Simulation summary

* kesterite SnZnAg2Te4: HSE06 hybrid DFT magnetic moment 0.00 μB/formula unit
* NiFeN (space group P4/mmm): DFT (PBEsol) magnetic moment 2.27 μB per formula unit
* ReBa3N4F (space group I4/mcm): r2SCAN meta-GGA net magnetic moment 0.00 μB/formula unit
* Cu2K2CsCl7 (space group Cmcm): r2SCAN+rVV10 net moment 0.00 μB per formula unit
* manganese selenophosphate (MnPSe3) (space group C2/m): r2SCAN+rVV10 net magnetic moment 0.00 μB/formula unit
* NiMn2Pt6Fe3 (space group C2/m): HISS (remark: not the ground state; doubtful: the cell isn't fully relaxed) net moment per formula unit 22.09 μB
* CdI2-type titanium(II) chloride: AM05 (remark: it relaxed far from the starting structure) net magnetic moment 0.00 μB/formula unit
* Ti10Sc8N21 (space group C2/m): r2SCAN meta-GGA magnetic moment 0.00 μB/formula unit
* Mn3Sr8N8 (space group C2/m): r2SCAN+U (remark: the magnetic order is undecided) total magnetic moment per formula unit 1.00 μB
* Mg2PoTe (space group P-6m2): r2SCAN+rVV10 net moment 0.00 μB per formula unit
* MgNa2SiO4 (space group Pc): HSE06 hybrid DFT magnetic moment 0.00 μB/formula unit
* silicon(IV) selenide (SiSe2) (space group I-4): r2SCAN meta-GGA magnetic moment 0.00 μB per formula unit
* columbite manganese(II) niobate: r2SCAN meta-GGA net magnetic moment 0.00 μB/formula unit
* InMn8V3 (space group P3m1): r2SCAN meta-GGA magnetic moment 0.00 μB per formula unit
* triclinic DCPA (space group P1): r2SCAN meta-GGA magnetic moment 0.00 μB per formula unit
* Mn2AgSnTe4 (space group I-42m): r2SCAN meta-GGA (remark: doubtful) total spin moment per formula unit 0.00 μB
* PmN (space group Fm-3m): r2SCAN meta-GGA (remark: 4f moments left out) net moment per formula unit 0.00 μB
* Mg2SiSe4 (space group Pnma): r2SCAN+rVV10 magnetic moment per formula unit 0.00 μB
* Cs3Gd(PO4)2 (space group P21): r2SCAN meta-GGA (remark: the magnetic order is undecided) magnetic moment per formula unit 7.0 μB
* SnNiSb2S6 (space group P2_1/c): r2SCAN+rVV10 net moment 0.00 μB/formula unit
* monoclinic nitrogen(IV) oxide (space group P2_1/c): r2SCAN+D4 magnetic moment per formula unit 0.00 μB
* AmSb (space group R-3m): HSE06 hybrid DFT magnetic moment per formula unit 0.00 μB
* AlCo2 (space group Cmmm): r2SCAN-L net magnetic moment 2.31 μB/formula unit
* C15 V2Ta: SCAN magnetic moment 0.00 μB/formula unit